Simulation summary

According to PET-OMat-S (machine-learned potential), AlB₂N₃ [#156] has a unit cell volume (Z = 1) of 44.96 Å³.
According to HSE06, AcOH [F-43m] has a unit cell volume of 203.4 Å³ and a number of formula units Z of 4.
According to HSEsol, cubic K2SnBr6 [Fm-3m] has a unit cell volume (36 atoms) of 1165 Å³ and a volume per atom of 32.36 Å³.
According to r2SCAN, β-K2SO4-type dibarium silicate has a unit cell volume of 447.7 Å³ and a number of formula units Z of 4.
At the revTPSS level, CaCu5-type LaCu₅ shows a unit cell volume of 90.62 Å³ and a number of formula units Z of 1.
At the LDA level, Y₂SiSe [#123] shows a unit cell volume (4 atoms) of 91.17 Å³.
At the r2SCAN level, V₂Cr₂C₃ [#63] shows a unit cell volume (28 atoms) of 262.6 Å³ and a volume per atom of 9.380 Å³.
According to r2SCAN, thallium hexafluoroaluminate [#139] has a unit cell volume of 356.6 Å³ and a number of formula units Z of 2.
According to r2SCAN, SrNi₄SbAs₂ [#123] has a unit cell volume (Z = 1) of 141.4 Å³.
At the PBE level, AgBiAsI [#156] shows a unit cell volume (Z = 1) of 119.0 Å³.
At the PBEsol level, CuNiZn₂ [#123] shows a unit cell volume (4 atoms) of 47.69 Å³ and a volume per atom of 11.92 Å³.
At the r2SCAN level, CuInO [Cc] shows a unit cell volume (96 atoms) of 1328 Å³.
According to HSE06, HfZn₃Al₂Ga [#12] has a unit cell volume (14 atoms) of 255.6 Å³ and a volume per atom of 18.25 Å³.
According to PBE, Sr₂ZrSnO₆ [#87] has a unit cell volume of 278.7 Å³ and a number of atoms in the cell of 20.
According to r2SCAN, Li₃Mn₅N₄ [#8] has a unit cell volume of 271.9 Å³ and a number of atoms in the cell of 24.
According to LC-ωPBE, silver gallium diselenide [#115] has a unit cell volume of 95.58 Å³, a number of formula units Z of 1 and a volume per atom of 23.89 Å³.
At the r2SCAN level, TiTc3 [P4/mmm] shows a unit cell volume of 58.00 Å³ and a number of formula units Z of 1.
At the HSE06 level, Al4Si3O12 [C2/m] shows a unit cell volume of 333.6 Å³ and a number of atoms in the cell of 38.
At the rev-vdW-DF2 level, SnB₂O₃F₂ [#157] shows a unit cell volume of 84.16 Å³ and a number of atoms in the cell of 8.
At the PET-OMat-S (machine-learned potential) level, MoCrO₄ [#65] (remark: not the ground state; doubtful: it relaxed to a cell whose proportions differ from the given one's by over 8%) shows a unit cell volume (Z = 2) of 132.6 Å³.
At the r2SCAN level, Cu₆RhF₁₂ [#148] shows a unit cell volume (hexagonal axes, Z = 3) of 669.2 Å³.
At the PBEsol level, RbNbBr3 [P63/mmc] shows a unit cell volume (Z = 2) of 290.0 Å³.
According to AM05, AlN [Fm-3m] has a unit cell volume of 66.63 Å³ and a number of atoms in the cell of 8.
At the HISS level, Cd2Hg3Te5 [R3m] shows a unit cell volume (hexagonal axes, 30 atoms) of 1039 Å³.
According to HISS, IrPtAl₄ [#12] has a unit cell volume of 169.0 Å³ and a number of formula units Z of 2.
At the HSE06 level, Ca₇Cu₈MgO₁₆ [#115] shows a unit cell volume (32 atoms) of 373.8 Å³ and a volume per atom of 11.68 Å³.
At the PBEsol level, ZrHf₃Si₃Ge [#6] shows a unit cell volume of 137.0 Å³ and a number of formula units Z of 1.
At the PBEsol level, YAl₄N₅ [#12] shows a unit cell volume of 193.6 Å³ and a number of atoms in the cell of 20.
According to HSE06, Li₂ZnSnTe₄ [#121] has a unit cell volume of 498.9 Å³ and a number of formula units Z of 2.
According to HSE06+D3, gamma-GaSe [R3m] has a unit cell volume (hexagonal axes, Z = 6) of 284.5 Å³.
At the PET-MAD-S 1.6 (machine-learned potential) level, Mg2Pd3Sb [P-3m1] shows a unit cell volume (6 atoms) of 99.73 Å³.
At the LDA level, In2GaAs3 [I-4m2] shows a unit cell volume (Z = 2) of 307.6 Å³.